DFT results

Task: estimate the AM05 result for a neutral vacancy on the gallium sublattice (V_Ga) (site 2 of 2) in tetragonal MgRh4ZnGa2 (P4/mmm, tetragonal) (32-atom host supercell).
Answer: density of states within about 0.4 eV of the Fermi level 0.515 states/eV per atom

Task: estimate the r²SCAN result for rhombohedral Cu2NiTi3S8 (R-3m, rhombohedral).
Answer: elastic constant (C11) 159 GPa, elastic constant (C12) 66.8 GPa, elastic constant (C13) 64.3 GPa, elastic constant (C33) 162 GPa, elastic constant (C44) 29.2 GPa and elastic constant (C14) 5.1 GPa

Q: What does r²SCAN give for L10 Ni2FeGa (I4/mmm)?
A: The field gradient Vzz (Ga) is 1.11 ×10²¹ V/m², the field gradient's asymmetry (Ga) is 0.00, the quadrupole coupling size (Ga) is 4.60 MHz and the highest NQR line (Ga) is 2.30 MHz.

Task: estimate the r²SCAN+rVV10 result for a neutral C vacancy in CH3CsN2O (P212121) (C-rich).
Answer: unrelaxed formation energy 9.46 eV and change of net moment 2 μB

Q: What does HSE06+SOC give for free holes in lithium niobite (LiNbO2)?
A: The Seebeck coefficient at 600 K (doping 1e+18 per cm³) is 552 μV/K, the Seebeck coefficient at 600 K (doping 1e+19 per cm³) is 356 μV/K, the Seebeck coefficient at 600 K (doping 1e+20 per cm³) is 172 μV/K and the Seebeck coefficient at 600 K (doping 1e+21 per cm³) is 57 μV/K.

Q: What does r²SCAN give for orthorhombic NiGe (Pnma)?
A: The absorption of a small sphere in water (400 to 700 nm) is 14 μm²/μm³ and the absorption of a small sphere in water (700 to 1350 nm) is 5.3 μm²/μm³.

Task: estimate the r²SCAN+rVV10 result for BiGa2AlSe6 (C2/c) (remark: without LO-TO splitting).
Answer: highest zone-center phonon frequency 397 cm⁻¹

Q: What does r²SCAN give for half-Heusler TiIrAs?
A: The volume is 17.1 Å³ per atom.

Q: What does PBE0 give for Sr3LaMg8(PO4)8 (P3)?
A: The calculated least direct gap is 2.48 eV, the density is 3.10 g/cm³ and the energy above competing phases is 58 meV/atom.

Task: estimate the PBEsol result for rhombohedral ZrSi4C5 (R3m, rhombohedral).
Answer: volume 11.4 Å³ per atom

Task: estimate the TASK result for trigonal Ga2PAs (P3m1, trigonal).
Answer: calculated band gap 1.73 eV
Experimentally, GaP0.5As0.5 (alloy, F-43m) has a band gap of 2.05 eV.

Q: What does r²SCAN give for tetragonal ScZr4 (I4/m, tetragonal)?
A: The interband ε2 (3 eV) is 15 and the interband ε2 (5 eV) is 6.0.

Task: estimate the r²SCAN with spin-orbit coupling result for Mg2Sn2Sb3P (C2).
Answer: overall share of the valence edge's spins on one axis in r2SCAN 86 %, spin splitting at the conduction edge in r2SCAN 13 meV, linear coefficient of the conduction edge's spin splitting in r2SCAN 0.67 eV Å, share of Rashba's pattern in the conduction edge's spins in r2SCAN 79 %, share of the conduction edge's spins on one axis in r2SCAN 77 % and overall share of the conduction edge's spins on one axis in r2SCAN 77 %

Q: What does r²SCAN+rVV10 give for Nb2TeSe3 (P-6m2)?
A: The net spin moment (with spin-orbit coupling) is 1.47 μB per formula unit.

Task: estimate the r²SCAN+rVV10 result for Am2I5 (P21/m).
Answer: net magnetic moment 1.86 μB per atom

Task: estimate the r²SCAN+rVV10 result for the (110) surface of YPtAuZn (F-43m).
Answer: work function 3.92 eV